Simulation summary

Ga2Al5As5P2 (No. 160)
functional: PBEsol
elastic stiffness constant C13: 38.61 GPa
elastic stiffness constant C33: 149.8 GPa
elastic stiffness constant C44: 37.11 GPa
Hill-averaged Poisson ratio: 0.262
calculated Vickers hardness (empirical relation): 6.391 GPa
longitudinal acoustic velocity (polycrystalline average): 5.863 km s⁻¹

BeAg2I4 (I-42m)
functional: PBEsol
elastic stiffness constant C13: 17.00 GPa
elastic stiffness constant C33: 27.19 GPa
elastic stiffness constant C44: 11.22 GPa
Hill-averaged Poisson ratio: 0.326
longitudinal acoustic velocity (polycrystalline average): 2.288 km s⁻¹
transverse elastic wave velocity in the polycrystal: 1.163 km s⁻¹

NbCu (No. 123)
functional: PBEsol
elastic stiffness constant C13: 146.9 GPa
elastic stiffness constant C33: 261.4 GPa
elastic stiffness constant C44: 115.5 GPa
Hill-averaged Poisson ratio: 0.352
longitudinal acoustic velocity (polycrystalline average): 5.418 km s⁻¹
transverse elastic wave velocity in the polycrystal: 2.589 km s⁻¹

TiSn3S8 (No. 166)
functional: PBEsol
elastic stiffness constant C13: 21.49 GPa
elastic stiffness constant C33: 87.69 GPa
elastic stiffness constant C44: 24.94 GPa
Hill-averaged Poisson ratio: 0.243
longitudinal acoustic velocity (polycrystalline average): 4.272 km s⁻¹
transverse elastic wave velocity in the polycrystal: 2.489 km s⁻¹